DFT results

At the r²SCAN+rVV10 level, rhombohedral Pb4Bi (R-3m) shows a unit cell volume (hexagonal axes, 15 atoms) of 458.9 Å³ and a volume per atom of 30.59 Å³. According to HSE06, cubic Li4Zn3BeN4 (P-43m) has a volume of the conventional unit cell of 106.2 Å³ and a number of formula units Z of 1. At the r2SCAN level, In2Ga2N3Sb (R3m) shows a volume of the unit cell (hexagonal axes) of 414.1 Å³ and a number of atoms in the cell of 24. According to r2SCAN, orthorhombic CsAgBr2 (Cmcm) has a volume of the unit cell (16 atoms) of 550.1 Å³ and a volume per atom of 34.38 Å³.